orthorhombic Ba4B2ON4 (Cmce) was studied in DFT (r2SCAN), where its isochoric specific heat at 298 K equals 0.336 J/(g K).

orthorhombic RuPt (Pmmn) was studied in DFT (r2SCAN), where its energy of formation equals 0.0 eV/atom.

Within DFT (r2SCAN), HfCr2Al5 (I4/mmm) is found to have a reflectance (450 nm) of 51 %, a reflectance (550 nm) of 54 %, a reflectance (633 nm) of 55 % and a reflectance (650 nm) of 55 %.

Within PET-OMat-S (machine-learned potential), TlHBr2 (I4/mcm) is found to have an energy of formation of -0.7 eV/atom.

triclinic SiGeO4 (P1) was studied in hybrid DFT (HSE06), where its calculated band gap equals 6.4 eV.

amorphous Co63Fe7Nb20Ta10 was studied in DFT (r2SCAN) (remark: a learned potential made the glass), where its density equals 9.950 g/cm³, its mean coordination equals 12.42, its mean bond length equals 2.647 Å and its formation energy equals 0.065 eV/atom.

Within rigid-ion Morse (force field), cubic BaSrSnTiO6 (F-43m) is found to have a volume of 13 Å³/atom.

Ti4CoIn3 (P4/mmm) was studied in DFT (r2SCAN), where its net moment equals 0.1 μB/atom.